Computed values

[HSE06] FeCrS3 (space group R3c): calculated bandgap = 1.37 eV
[r2SCAN+rVV10 shifted to the HSE06 gap] C₂₇H₂₄FeN₂ (space group P1, no. 1): static index of refraction (electronic only) = 1.83, high-frequency dielectric constant ε∞ = 3.34, n at 589 nm = 1.88, long-wavelength refractive-index anisotropy = 0.182, 589 nm birefringence = 0.210, νd = 21
[r2SCAN + spin-orbit coupling] SnGeO₃ (space group P2₁/c, no. 14), p-type conduction: Seebeck coefficient (1e+18 cm⁻³ doping, 300 K) = 573 uV/K, Seebeck coefficient (1e+19 cm⁻³ doping, 300 K) = 376 uV/K, Seebeck coefficient (1e+20 cm⁻³ doping, 300 K) = 191 uV/K, Seebeck coefficient (1e+21 cm⁻³ doping, 300 K) = 52 uV/K
[r2SCAN+U] Cu₃NiO₄(O₂) (space group C2/c, no. 15): magnetic moment = 0.00 μB per atom
[r2SCAN] Ti₃Zn₃C (space group Fd3̄m, no. 227): single-crystal elastic constant C11 = 271 GPa, single-crystal elastic constant C12 = 76.1 GPa, single-crystal elastic constant C44 = 98.7 GPa
[r2SCAN] YPdGa₂ (110) surface (space group Cmcm, no. 63), Y termination above Pd: E_surf = 1.50 J/m2
[r2SCAN] MnPt₂Au (space group I4/mmm, no. 139): E_f = -0.39 eV per atom
[r2SCAN+U] ordered Na₀.₂₅Li₀.₇₅FeMoO₅ (space group Cm, no. 8): cell volume per atom = 13.3 Å³ per atom
[r2SCAN+rVV10] K₂Ac₂PaTe₆ (space group C2/m, no. 12): minimum Pa–Te interatomic distance = 3.11 Å, minimum Ac–Te interatomic distance = 3.32 Å, minimum K–Te interatomic distance = 3.51 Å
[r2SCAN+rVV10 shifted to the HSE06 gap] tetragonal CsPb₂Br₅ (space group I4/mcm, no. 140): refractive index perpendicular to the c axis at 589 nm = 2.29, refractive index along the c axis at 589 nm = 2.19
[r2SCAN] TiIr3 on 3C-SiC(001): specific interfacial energy = 1.94 J/m2
[r2SCAN] Li2UN2 (space group P-3m1): maximum sphere-projected spin moment = 1.62 μB